We ran r²SCAN on Co₄Zn (I4/m) and found that its formation energy is 0.04 eV per atom.
When AlCoNiSc₂ (Imm2) is calculated with r²SCAN, the intrinsic resistivity at 300 K is 25.0 micro-ohm cm.